Crystal; Space group; Case; Method; Remark; Result
RbCuIrCl6; C2; -; r2SCAN+rVV10; -; calculated E_g 0.40 eV
C₇H₁₂Cl₃NO₄; P-1, triclinic; -; r2SCAN+rVV10; -; "average net Bader charge per C atom 0.61 e; average net Bader charge per H atom 0.20 e; average net Bader charge per O atom -1.25 e; average net Bader charge per N atom -1.17 e; average net Bader charge per Cl atom -0.17 e"
Sc₃AgAl₃Si₂; P-62m, hexagonal; -; r2SCAN meta-GGA; -; average interband contribution to Im(ε) in the 800–2500 nm range 30
C₈H₆N₂O₃S; P2₁2₁2₁, orthorhombic; -; r2SCAN+rVV10; -; E_f -0.05 eV/atom
CoNiC2; Pm; -; PET-OMat-S (machine-learned potential); -; average volume per atom 8.1 Å³ per atom
La2AgZn3Ge4; P-4m2; -; r2SCAN meta-GGA; -; E_f -0.52 eV/atom
YScN₂; Pmmn, orthorhombic; biaxially strained by +1.5% in the (001) plane; r2SCAN meta-GGA; -; calculated minimum direct energy gap 0.449 eV
Ti2Ni2Sn; P42/mnm; -; r2SCAN meta-GGA; -; "intermediate-to-maximum principal plasma frequency ratio 0.86; flat-surface solar absorptance 40 %; luminous transmittance in daylight (10 nm film) 18 %; Q_LSP (−ε′/ε″) at 633 nm 0.07; R at 633 nm 59 %; polarization-dependent reflectance difference (633 nm) 8 points"
CaZn4; I4/mmm; -; r2SCAN meta-GGA; -; "ε_1 at 633 nm -17; ε_2 at 633 nm 12"
RuGe; P6/mmm; -; r2SCAN meta-GGA; without LO-TO splitting; highest phonon wavenumber at q = 0 (without LO–TO splitting) 305 cm-1
Cs₂RuF₆; I4/mmm, tetragonal; -; r2SCAN shifted to the HSE06 gap; -; "n_⊥c (λ = 589 nm) 1.55; refractive index at 589 nm for light polarized along c 1.57"
film of NaBiO₃(0001) on GaS(0001); -; -; r2SCAN+rVV10; -; "ideal work of separation 0.231 J/m²; minimum interfacial distance 2.82 Å; interface dipole -0.456 eV"
Pd₂Ni(100) surface; C2/m, monoclinic; 9.8 Å thick film; PBEsol+DMFT; -; "long-time d-shell moment in the paramagnet (maximum over sites) 0.864 Bohr magnetons; maximum instantaneous local moment of a d shell 1.063 Bohr magnetons"
Li2BaCu2P2; R-3m; -; r2SCAN meta-GGA; -; calculated E_g 0.00 eV
Ta2Ni2AlIn; P-4m2; -; MS1; -; average volume per atom 16.4 Å³ per atom
CdSbAs; I2₁2₁2₁, orthorhombic; -; HSE06 hybrid DFT; -; calculated lowest direct bandgap 1.18 eV